DFT-r2SCAN gives ordered AgInTe₀.₅Se₁.₅ (C2, No. 5) a constant-volume temperature coefficient of the bandgap at 300 K of 0.06 meV/K, an electron-phonon zero-point renormalization of the band gap (fixed lattice) of -24 meV and a vibrational correction to the static bandgap at 300 K without lattice expansion of 4 meV.